DFT results

CaPt2ZnAl (space group I-4m2) by r²SCAN => R(450 nm) 51 %, R(550 nm) 59 %, R(633 nm) 63 %, R(650 nm) 61 %
Cu₄Mn (space group No. 87) by r²SCAN => R(450 nm) 53 %, R(550 nm) 54 %, R(633 nm) 54 %, R(650 nm) 55 %